VO(PO4) (P4/n), holes by r2SCAN+SOC (remark: The holes are so heavy that they may hop rather than move in bands, which the calculation assumes) => Seebeck coefficient at 300 K (doping 1e+18 per cm³) 852 μV/K, Seebeck coefficient at 300 K (doping 1e+19 per cm³) 653 μV/K, Seebeck coefficient at 300 K (doping 1e+20 per cm³) 455 μV/K, Seebeck coefficient at 300 K (doping 1e+21 per cm³) 256 μV/K
protoenstatite (magnesium metasilicate), conduction electrons by r2SCAN+SOC => Seebeck coefficient at 300 K (doping 1e+18 per cm³) -389 μV/K, Seebeck coefficient at 300 K (doping 1e+19 per cm³) -199 μV/K, Seebeck coefficient at 300 K (doping 1e+20 per cm³) -61 μV/K
BaGa4O7 (P63/m), holes by HSE06+SOC => Seebeck coefficient at 300 K (doping 1e+18 per cm³) 739 μV/K, Seebeck coefficient at 300 K (doping 1e+19 per cm³) 540 μV/K, Seebeck coefficient at 300 K (doping 1e+20 per cm³) 344 μV/K, Seebeck coefficient at 300 K (doping 1e+21 per cm³) 157 μV/K
Zn2GeSiN4 (I-42m), holes in the valence band by HSE06+SOC => Seebeck coefficient at 300 K (doping 1e+18 per cm³) 650 μV/K, Seebeck coefficient at 300 K (doping 1e+19 per cm³) 452 μV/K, Seebeck coefficient at 300 K (doping 1e+20 per cm³) 258 μV/K, Seebeck coefficient at 300 K (doping 1e+21 per cm³) 104 μV/K
BeZnSe2 (P-4m2), conduction electrons by HSE06+SOC => Seebeck coefficient at 300 K (doping 1e+18 per cm³) -406 μV/K, Seebeck coefficient at 300 K (doping 1e+19 per cm³) -232 μV/K, Seebeck coefficient at 300 K (doping 1e+20 per cm³) -114 μV/K, Seebeck coefficient at 300 K (doping 1e+21 per cm³) -35 μV/K
Ag5LaF8 (I-4m2), conduction electrons by r2SCAN+SOC => Seebeck coefficient at 300 K (doping 1e+18 per cm³) -420 μV/K, Seebeck coefficient at 300 K (doping 1e+19 per cm³) -227 μV/K, Seebeck coefficient at 300 K (doping 1e+20 per cm³) -76 μV/K
WYB4 (Pbam), holes in the valence band by r2SCAN+SOC (remark: The undoped crystal's own electrons and holes change the coefficient by 10 μV/K or more up to 10¹⁸ per cm³ at 300 K, up to 10¹⁹ at 600 K and up to 10²⁰ at 900 K, and the second set's often at heavier doping and lower temperature too. Those values, of which some even have their sign reversed, hang on the gap, and on giving electrons and holes the same relaxation time. r2SCAN usually makes a gap too narrow. HSE06 gives these bands a gap of 0.44 eV) => Seebeck coefficient at 300 K (doping 1e+18 per cm³) 485 μV/K, Seebeck coefficient at 300 K (doping 1e+19 per cm³) 322 μV/K, Seebeck coefficient at 300 K (doping 1e+20 per cm³) 146 μV/K, Seebeck coefficient at 300 K (doping 1e+21 per cm³) 41 μV/K
BiCa3P (Pnma), conduction electrons by r2SCAN+SOC => Seebeck coefficient at 300 K (doping 1e+18 per cm³) -442 μV/K, Seebeck coefficient at 300 K (doping 1e+19 per cm³) -262 μV/K, Seebeck coefficient at 300 K (doping 1e+20 per cm³) -114 μV/K, Seebeck coefficient at 300 K (doping 1e+21 per cm³) -39 μV/K
PdNdAs (P6_3/mmc), conduction electrons by HSE => Seebeck coefficient at 300 K (doping 1e+18 per cm³) -12 μV/K, Seebeck coefficient at 300 K (doping 1e+19 per cm³) -12 μV/K, Seebeck coefficient at 300 K (doping 1e+20 per cm³) -14 μV/K, Seebeck coefficient at 300 K (doping 1e+21 per cm³) -24 μV/K
PrBa2SbO6 (R-3), conduction electrons by r2SCAN+SOC => Seebeck coefficient at 300 K (doping 1e+18 per cm³) -518 μV/K, Seebeck coefficient at 300 K (doping 1e+19 per cm³) -322 μV/K, Seebeck coefficient at 300 K (doping 1e+20 per cm³) -144 μV/K, Seebeck coefficient at 300 K (doping 1e+21 per cm³) -39 μV/K
CuAgSr2O4 (P4/mmm), holes in the valence band by HSE06+SOC => Seebeck coefficient at 300 K (doping 1e+18 per cm³) 16 μV/K, Seebeck coefficient at 300 K (doping 1e+19 per cm³) 16 μV/K, Seebeck coefficient at 300 K (doping 1e+20 per cm³) 15 μV/K, Seebeck coefficient at 300 K (doping 1e+21 per cm³) 14 μV/K
Zn2CdTe3 (Cc), holes in the valence band by HSE06+SOC => Seebeck coefficient at 300 K (doping 1e+18 per cm³) 461 μV/K, Seebeck coefficient at 300 K (doping 1e+19 per cm³) 266 μV/K, Seebeck coefficient at 300 K (doping 1e+20 per cm³) 100 μV/K, Seebeck coefficient at 300 K (doping 1e+21 per cm³) 28 μV/K
potassium tetrasilicate (P6_3/m), conduction electrons by r2SCAN+SOC => Seebeck coefficient at 300 K (doping 1e+18 per cm³) -397 μV/K, Seebeck coefficient at 300 K (doping 1e+19 per cm³) -206 μV/K, Seebeck coefficient at 300 K (doping 1e+20 per cm³) -62 μV/K
GeRuSe (Pmn2_1), conduction electrons by HSE06+SOC => Seebeck coefficient at 300 K (doping 1e+18 per cm³) -487 μV/K, Seebeck coefficient at 300 K (doping 1e+19 per cm³) -294 μV/K, Seebeck coefficient at 300 K (doping 1e+20 per cm³) -137 μV/K, Seebeck coefficient at 300 K (doping 1e+21 per cm³) -43 μV/K
PdCaTe (P6_3/mmc), holes in the valence band by r2SCAN+SOC (remark: The undoped crystal's own electrons and holes change the coefficient by 10 μV/K or more up to 10¹⁸ per cm³ at 300 K, up to 10¹⁹ at 600 K and up to 10²⁰ at 900 K, and the second set's often at heavier doping and lower temperature too. Those values hang on the gap, and on giving electrons and holes the same relaxation time. r2SCAN usually makes a gap too narrow. HSE06 gives these bands a gap of 0.14 eV) => Seebeck coefficient at 300 K (doping 1e+18 per cm³) 61 μV/K, Seebeck coefficient at 300 K (doping 1e+19 per cm³) 144 μV/K, Seebeck coefficient at 300 K (doping 1e+20 per cm³) 51 μV/K
baddeleyite-type niobium oxynitride, conduction electrons by r2SCAN+SOC => Seebeck coefficient at 300 K (doping 1e+18 per cm³) -534 μV/K, Seebeck coefficient at 300 K (doping 1e+19 per cm³) -339 μV/K, Seebeck coefficient at 300 K (doping 1e+20 per cm³) -172 μV/K, Seebeck coefficient at 300 K (doping 1e+21 per cm³) -106 μV/K
Zr2N2Se (P6_3/mmc), conduction electrons by HSE06+SOC => Seebeck coefficient at 300 K (doping 1e+18 per cm³) -442 μV/K, Seebeck coefficient at 300 K (doping 1e+19 per cm³) -249 μV/K, Seebeck coefficient at 300 K (doping 1e+20 per cm³) -89 μV/K, Seebeck coefficient at 300 K (doping 1e+21 per cm³) -23 μV/K
KBe2B3O7 (C2/c), electrons by r2SCAN+SOC => Seebeck coefficient at 300 K (doping 1e+18 per cm³) -424 μV/K, Seebeck coefficient at 300 K (doping 1e+19 per cm³) -232 μV/K, Seebeck coefficient at 300 K (doping 1e+20 per cm³) -78 μV/K
19H-silicon carbide, holes in the valence band by HSE06+SOC => Seebeck coefficient at 300 K (doping 1e+18 per cm³) 610 μV/K, Seebeck coefficient at 300 K (doping 1e+19 per cm³) 412 μV/K, Seebeck coefficient at 300 K (doping 1e+20 per cm³) 222 μV/K, Seebeck coefficient at 300 K (doping 1e+21 per cm³) 70 μV/K
BiSnSr2P (P2_1/m), conduction electrons by HSE06+SOC => Seebeck coefficient at 300 K (doping 1e+18 per cm³) -302 μV/K, Seebeck coefficient at 300 K (doping 1e+19 per cm³) -128 μV/K, Seebeck coefficient at 300 K (doping 1e+20 per cm³) -34 μV/K
ordered Ga0.25Al0.75N (Pmn2_1), conduction electrons by r2SCAN+SOC => Seebeck coefficient at 300 K (doping 1e+18 per cm³) -337 μV/K, Seebeck coefficient at 300 K (doping 1e+19 per cm³) -155 μV/K, Seebeck coefficient at 300 K (doping 1e+20 per cm³) -43 μV/K
Hg3TeSe2 (Cc), electrons by r2SCAN+SOC (remark: The undoped crystal's own electrons and holes change the coefficient by 10 μV/K or more up to 10¹⁸ per cm³ at 300 K, up to 10¹⁹ at 600 K and up to 10¹⁹ at 900 K, and the second set's often at heavier doping and lower temperature too. Those values hang on the gap, and on giving electrons and holes the same relaxation time. r2SCAN can close a real gap. HSE06 gives these bands a gap of 0.01 eV) => Seebeck coefficient at 300 K (doping 1e+18 per cm³) -68 μV/K, Seebeck coefficient at 300 K (doping 1e+19 per cm³) -81 μV/K, Seebeck coefficient at 300 K (doping 1e+20 per cm³) -24 μV/K
ordered Mg0.5Hg0.5Se (Pmn2_1), holes in the valence band by HSE06+SOC => Seebeck coefficient at 300 K (doping 1e+18 per cm³) 443 μV/K, Seebeck coefficient at 300 K (doping 1e+19 per cm³) 253 μV/K, Seebeck coefficient at 300 K (doping 1e+20 per cm³) 106 μV/K, Seebeck coefficient at 300 K (doping 1e+21 per cm³) 37 μV/K
CoTiAs (Pnma), conduction electrons by r2SCAN+SOC (remark: The undoped crystal's own electrons and holes change the coefficient by 10 μV/K or more up to 10²⁰ per cm³ at 300 K, up to 10²¹ at 600 K and up to 10²¹ at 900 K, and the second set's often at heavier doping and lower temperature too. Those values hang on the overlap, and on giving electrons and holes the same relaxation time. r2SCAN can close a real gap. HSE06 gives these bands no gap) => Seebeck coefficient at 300 K (doping 1e+18 per cm³) -4 μV/K, Seebeck coefficient at 300 K (doping 1e+19 per cm³) -5 μV/K, Seebeck coefficient at 300 K (doping 1e+20 per cm³) -14 μV/K, Seebeck coefficient at 300 K (doping 1e+21 per cm³) -39 μV/K